Crystal & Symmetry & Theory & Result \\
\hline
Al$_{2}$NiTa$_{6}$ & P-62m & DFT-r2SCAN & ρλ figure of merit along the worst transport axis 65.8 ×10⁻¹⁶ Ω m² \\
LaNiGeSi2 & I4mm & DFT-r2SCAN & ρλ figure of merit along the worst transport axis 57.4 ×10⁻¹⁶ Ω m² \\
Ca2LaAu3 & P4/mmm & DFT-r2SCAN & ρλ figure of merit along the worst transport axis 16.7 ×10⁻¹⁶ Ω m² \\
Ag$_{2}$MgSbSe$_{4}$ & I-4 & r2SCAN+rVV10 & ρλ figure of merit along the worst transport axis 161 ×10⁻¹⁶ Ω m²; spin polarization of the current -16 % \\
GeV$_{5}$ & Cmmm & DFT-r2SCAN & ρλ figure of merit along the worst transport axis 21.2 ×10⁻¹⁶ Ω m² \\
Au$_{2}$La$_{6}$Rh & P2$_{1}$/c & DFT-r2SCAN & ρλ figure of merit along the worst transport axis 38.8 ×10⁻¹⁶ Ω m²; spin polarization of the current 5 % \\
ordered Pd$_{7}$Ga$_{0.5}$Al$_{0.5}$ & P4/mmm & DFT-r2SCAN & ρλ figure of merit along the worst transport axis 10.3 ×10⁻¹⁶ Ω m² \\
AuIrTi & Cmcm & DFT-r2SCAN & ρλ figure of merit along the worst transport axis 39.6 ×10⁻¹⁶ Ω m² \\
Ni$_{12}$Sc$_{3}$V & P4/mmm & DFT-r2SCAN & ρλ figure of merit along the worst transport axis 39.4 ×10⁻¹⁶ Ω m²; spin polarization of the current 0.0 % \\
PtSrZr & P4/nmm & DFT-r2SCAN & ρλ figure of merit along the worst transport axis 124 ×10⁻¹⁶ Ω m² \\
B$_{2}$Ca$_{2}$Pt$_{7}$Sr & R-3m & DFT-r2SCAN & ρλ figure of merit along the worst transport axis 40.0 ×10⁻¹⁶ Ω m² \\
Ga$_{4}$La$_{2}$Ni$_{3}$Ru & P-4m2 & DFT-r2SCAN & ρλ figure of merit along the worst transport axis 28.9 ×10⁻¹⁶ Ω m² \\
Cr$_{5}$S$_{2}$Se$_{6}$ & P-3m1 & DFT-r2SCAN & ρλ figure of merit along the worst transport axis 92.3 ×10⁻¹⁶ Ω m²; spin polarization of the current 65 % \\
AuCa$_{2}$Ga$_{4}$Pd$_{3}$ & P-4m2 & DFT-r2SCAN & ρλ figure of merit along the worst transport axis 20.6 ×10⁻¹⁶ Ω m² \\
Ag$_{2}$Ca$_{3}$Pt & Cmmm & DFT-r2SCAN & ρλ figure of merit along the worst transport axis 13.7 ×10⁻¹⁶ Ω m² \\
Co$_{2}$Hf$_{2}$Ni & Immm & DFT-r2SCAN & ρλ figure of merit along the worst transport axis 19.7 ×10⁻¹⁶ Ω m² \\
Pd3Pb2Te2 & Pmmn & DFT-r2SCAN & ρλ figure of merit along the worst transport axis 51.9 ×10⁻¹⁶ Ω m² \\
TiW$_{4}$ & C2/m & DFT-r2SCAN & ρλ figure of merit along the worst transport axis 12.1 ×10⁻¹⁶ Ω m² \\
ZrVMn & Amm2 & DFT-r2SCAN & ρλ figure of merit along the worst transport axis 38.1 ×10⁻¹⁶ Ω m² \\
Al$_{3}$AuSr$_{2}$ & Fmmm & DFT-r2SCAN & ρλ figure of merit along the worst transport axis 28.3 ×10⁻¹⁶ Ω m² \\
As$_{3}$In$_{3}$La$_{10}$ & P-62m & DFT-r2SCAN & ρλ figure of merit along the worst transport axis 51.3 ×10⁻¹⁶ Ω m²; spin polarization of the current 0.0 % \\
ScZn11Ge & C2/m & DFT-r2SCAN & ρλ figure of merit along the worst transport axis 18.0 ×10⁻¹⁶ Ω m² \\
In$_{3}$TaTi$_{4}$ & I4/mmm & DFT-r2SCAN & ρλ figure of merit along the worst transport axis 50.9 ×10⁻¹⁶ Ω m² \\
Ti4In2CN & P-3m1 & DFT-r2SCAN & ρλ figure of merit along the worst transport axis 53.4 ×10⁻¹⁶ Ω m² \\
Mg4Co & Ibam & DFT-r2SCAN & ρλ figure of merit along the worst transport axis 19.9 ×10⁻¹⁶ Ω m²; spin polarization of the current 64 % \\
Sr2Au6Zn3 & R-3c & DFT-r2SCAN & ρλ figure of merit along the worst transport axis 18.8 ×10⁻¹⁶ Ω m² \\
IrNiPt & P4/nmm & DFT-r2SCAN & ρλ figure of merit along the worst transport axis 9.16 ×10⁻¹⁶ Ω m² \\
BIn$_{2}$Pd$_{6}$ & P4/mmm & DFT-r2SCAN & ρλ figure of merit along the worst transport axis 22.3 ×10⁻¹⁶ Ω m² \\
As$_{4}$Ni$_{3}$RhSr$_{2}$ & P-4m2 & DFT-r2SCAN & ρλ figure of merit along the worst transport axis 47.3 ×10⁻¹⁶ Ω m² \\
AgCTi$_{2}$Zr & P4/mmm & DFT-r2SCAN & ρλ figure of merit along the worst transport axis 18.3 ×10⁻¹⁶ Ω m² \\
GaMg$_{2}$ & Cmcm & DFT-r2SCAN & ρλ figure of merit along the worst transport axis 17.1 ×10⁻¹⁶ Ω m² \\
In$_{5}$SnSr$_{5}$ & P-6m2 & DFT-r2SCAN & ρλ figure of merit along the worst transport axis 50.4 ×10⁻¹⁶ Ω m² \\